Simulation summary

## Ag6SnF12 [R-3], (21-31)-oriented surface
DFT-r2SCAN results
surface energy: 0.3 J/m2

## Mn2HfAl [Fm-3m], (111)-oriented surface
DFT-r2SCAN results
surface energy: 2.0 J/m2

## C54 TiSi2 [Fddd], (110) surface, 4.1 Å film
DFT-PBEsol results
surface energy: 2.2 J/m2

## Ta3S4 [P6_3/m], (21-30)-oriented surface
DFT-r2SCAN results
surface energy: 0.9 J/m2

## NiAl3 [Pnma], (110)-oriented surface, top layer NiAl, then 2 Al
DFT-r2SCAN results
surface energy: 1.4 J/m2

## TaMn [Pm-3m], (110) surface, 8.6 Å film
MACE-MPA-0 (machine-learned potential) results
surface energy: 2.5 J/m2

## Si27As4 [I-43m], (321) surface
DFT-r2SCAN results
remark: perhaps lowered by a distortion
surface energy: 1.5 J/m2

## 2H-GaS, (0001)-oriented surface, top layer S, then Ga
r2SCAN+rVV10 results
surface energy: 0.1 J/m2

## Co2VSi [Fm-3m], (111) surface
DFT-r2SCAN results
surface energy: 2.7 J/m2

## IrGa2 [Fm-3m], (110)-oriented surface
DFT-r2SCAN results
surface energy: 1.2 J/m2

## TaOI3 [P2_1/m], (101)-oriented surface
r2SCAN+rVV10 results
surface energy: 0.1 J/m2

## Sc2ZrTaOs4 [P4/mmm], (100)-oriented surface
DFT-r2SCAN results
surface energy: 2.8 J/m2

## TiNbRu4Ga2 [P4/mmm], (113)-oriented surface
DFT-PBEsol results
surface energy: 2.7 J/m2

## Zr2Mn12GaSn11 [P-6m2], (10-11) surface
DFT-r2SCAN results
surface energy: 1.0 J/m2

## CdZn3Sb8 [C2], (001) surface
DFT-r2SCAN results
surface energy: 0.3 J/m2

## Pd5InSe [P4/mmm], (100)-oriented surface, top layer a half layer of Pd2In, then Pd3Se
DFT-r2SCAN results
surface energy: 1.1 J/m2

## SrLa2Te4 [I-42d], (100)-oriented surface
DFT-r2SCAN results
remark: perhaps lowered by a distortion
surface energy: 0.7 J/m2